DFT results

r²SCAN+rVV10 gives BaNpSe<sub>3</sub> (Pnma, no. 62) a cell volume (20 atoms) of 593.4 Å³. vdW-DF2 gives pyrophanite (MnTiO<sub>3</sub>) (R-3, no. 148) a volume of the unit cell (hexagonal axes) of 343.5 Å³ and a number of formula units Z of 6. r²SCAN+rVV10 gives KAlTeSe (C2/c, no. 15) a cell volume of 2019 Å³ and a number of formula units Z of 16. DFT (r2SCAN) gives Na3Fe2CoAs3 (Pmmn) a volume of the conventional unit cell of 335.3 Å³, a number of atoms in the cell of 18 and a volume per atom of 18.63 Å³. DFT (r2SCAN) predicts that La<sub>4</sub>NiZn<sub>3</sub> (P4/mmm, no. 123) has a volume of the conventional unit cell of 202.6 Å³ and a number of formula units Z of 1. rev-vdW-DF2 gives TlInAl<sub>2</sub>Br<sub>8</sub> (P-1, no. 2) a unit-cell volume of 355.9 Å³ and a number of atoms in the cell of 12. r²SCAN+rVV10 predicts that zinc-blende ZnSe (F-43m) has a cell volume V (Z = 4) of 179.4 Å³. DFT (r2SCAN) predicts that 312 MAX phase Ti<sub>3</sub>SnC<sub>2</sub> has a unit cell volume (Z = 2) of 159.2 Å³ and a volume per atom of 13.27 Å³. DFT-PBE predicts that RuCuAl (F-43m, no. 216) has a unit cell volume of 184.4 Å³ and a number of formula units Z of 4. PET-MAD-S 1.6 (machine-learned potential) predicts that Hf2PtPd (P4/mmm) (remark: doubtful: it relaxed to a cell whose proportions differ from the given one's by over 8%) has a unit cell volume of 72.31 Å³ and a number of formula units Z of 1. DFT (r2SCAN) predicts that Ni<sub>3</sub>Co<sub>3</sub>Te<sub>8</sub> (R-3m, no. 166) has a cell volume V (hexagonal axes, 42 atoms) of 887.0 Å³ and a volume per atom of 21.12 Å³. SOGGA11 predicts that Sn<sub>5</sub>Se<sub>7</sub> (C2/m, no. 12) has a unit cell volume of 607.1 Å³ and a number of formula units Z of 2. PET-OMat-S (machine-learned potential) predicts that Ti<sub>4</sub>Fe<sub>3</sub>Ir (P4/mmm, no. 123) has a cell volume (8 atoms) of 107.9 Å³. r²SCAN+rVV10 predicts that Na2ZrGeSe4 (P2/m, monoclinic) has a unit cell volume (Z = 1) of 185.4 Å³. TM gives Ta<sub>4</sub>AuC<sub>2</sub>As (P-6m2, no. 187) a unit-cell volume (Z = 1) of 114.5 Å³ and a volume per atom of 14.31 Å³. DFT (r2SCAN) gives BaCu<sub>3</sub>Pd<sub>4</sub>O<sub>12</sub> (Im-3, no. 204) a volume of the conventional unit cell of 430.4 Å³ and a number of atoms in the cell of 40.